Calculated properties

compound; symmetry; theory; unit-cell volume [Å³]; number of formula units Z
BaCuTe2; I-4m2; WC; 233.6; 2